When S vacancy in Cu2MgTiS4 in I-42m (in the growth that favours it most) is calculated with r²SCAN with HSE06 band edges, the formation energy for EF in the middle of the band gap is 3.21 eV.